Calculated properties

Compound & Symmetry & Case & Theory & Result \\
\hline
MgPdF$_{6}$ & P$\bar{3}$1c, no. 163 & electrons & HSE06 with spin–orbit coupling & Seebeck coefficient at 600 K (doping 1e+18 per cm³) -828 μV/K; Seebeck coefficient at 600 K (doping 1e+19 per cm³) -630 μV/K; Seebeck coefficient at 600 K (doping 1e+20 per cm³) -432 μV/K; Seebeck coefficient at 600 K (doping 1e+21 per cm³) -236 μV/K \\
Y4Rh4Ge3 & C2/c & - & r2SCAN & mean Bader charge (Y) 1.67 e; mean Bader charge (Rh) -1.24 e; mean Bader charge (Ge) -0.57 e \\
Zr2Fe2Ge2C & C2/m & - & r2SCAN & resistivity times mean free path along worst axis 38.0 ×10⁻¹⁶ Ω m² \\
Pd$_{5}$Au$_{2}$Sn & I4/mmm, no. 139 & - & the RPA on formation and cohesion (on r²SCAN's orbitals) & cohesive energy by the RPA 3.82 eV per atom \\
Ba$_{2}$H$_{2}$S & P$\bar{3}$m1, no. 164 & - & the study of doping limits (r²SCAN+rVV10, against HSE06's band edges) & n-type doping limit below the conduction-band bottom 0.01 eV; p-type doping limit above the valence-band top 2.35 eV \\
Ba10YBi9O30 & P-1 & - & r2SCAN & formation energy -2.13 eV per atom \\
Mg$_{2}$Ge$_{0.371}$Si$_{0.629}$ & Fm$\bar{3}$m, no. 225 & random alloy & r2SCAN & volume 21.3 Å³ per atom \\
C15 NpNi$_{2}$ & - & - & r2SCAN & interband ε2 (3 eV) 23; interband ε2 (5 eV) 8.8 \\
C$_{26}$H$_{24}$MnN$_{6}$O$_{2}$S$_{2}$ & P$\bar{1}$, no. 2 & - & r²SCAN with spin–orbit coupling & magnetic anisotropy constant 0.010 MJ/m³; magnetic anisotropy energy 0.037 meV per magnetic atom \\
rubidium hexafluoroarsenate & R$\bar{3}$, no. 148 & - & r2SCAN & strongest infrared line 673 cm-1; strongest infrared line's intensity 633 km/mol; total infrared intensity 1411 km/mol; highest polar longitudinal frequency 729 cm-1 \\
Zr2FeNiSb2 & R3m & 57Fe Mössbauer spectrum & r2SCAN & isomer shift against α-iron (Fe) 0.13 mm/s; quadrupole splitting (Fe) 0.23 mm/s; field gradient Vzz (Fe) 1.38 ×10²¹ V/m²; field gradient's asymmetry (Fe) 0.00 \\
TiMnTe$_{4}$ & P$\bar{3}$m1, no. 164 & Ti-site Nb, sublattice concentration 1/4 & r²SCAN+rVV10 & density of states within about 0.4 eV of the Fermi level 0.500 states/eV per atom; spin polarisation near the Fermi level 35.35 %; largest spin moment on one atom 3.630 μB \\
rhombohedral Sb$_{2}$Te$_{3}$(0001)/orthorhombic Cu$_{2}$CdGeS$_{4}$(010) & - & - & r²SCAN+rVV10 with HSE06 band edges & valence offset (film less substrate) 1.00 eV; conduction offset (film less substrate) -0.485 eV \\
Rb$_{3}$CrV$_{2}$O$_{8}$ & P$\bar{3}$m1, no. 164 & - & r²SCAN+U & energy above hull 14 meV/atom; density 4.09 g/cm³ \\
GaCrV$_{2}$O$_{6}$ & R3, no. 146 & - & HSE06 & calculated least direct gap 2.63 eV \\
AgMg2GaSe4 & I-42m & - & a fit to the RPA's screening (on r²SCAN's bands) & inverse range of the screening 1.17 Å⁻¹ \\